RaBiO2Br (Cmcm, no. 63) was studied in r²SCAN+rVV10, where its magnetic moment equals 0.00 μ_B/atom.

RaSeO4 (I4_1/a, no. 88) was studied in PBEsol, where its magnetic moment equals 0.00 μ_B/atom.

CrVO4-type InPO4 (Cmcm, no. 63) was studied in r²SCAN+rVV10, where its magnetic moment equals 0.00 μ_B/atom.

Within r²SCAN, the Ba-Cd-Sn compound BaCd2Sn2 (I4/mmm, no. 139) is found to have a magnetic moment of 0.00 μ_B/atom.